{"compound": "CaAcAgTe3", "space_group": "P21/m", "system": "Ag on Ca's site, in the growth that favours it most", "method": "r2SCAN+rVV10 with HSE06 band edges", "remark": "further charges may be stable", "formation energy E_f of the defect with charge 0 for a Fermi level at the top of the valence band [eV]": 1.05, "formation energy E_f of the defect with charge -1 for a Fermi level at the top of the valence band [eV]": 1.35}
{"compound": "CaSe", "space_group": "R3m", "method": "HSE06 hybrid DFT", "calculated Eg^dir [eV]": 3.79, "calculated electronic band gap Eg with SOC included [eV]": 2.99, "calculated SOC-corrected minimum direct gap [eV]": 3.72, "experiment": "CaSe (NaCl type, Fm-3m): band gap 3.85 eV (single crystal, 2 K, indirect, X conduction band to Γ valence band); CaSe (phase not stated): smallest direct gap 4.9 eV (2 K, at X)"}
{"compound": "CaReF6", "space_group": "R-3", "method": "DFT-LDA", "magnetization M [μB/atom]": 0.38}
{"compound": "Ca2PbO4", "space_group": "Pbam", "method": "DD-r2SCANH with spin-orbit coupling", "difference between the lowest direct and fundamental band gaps (E_dir − Eg) in DD-r2SCANH [eV]": 0.28}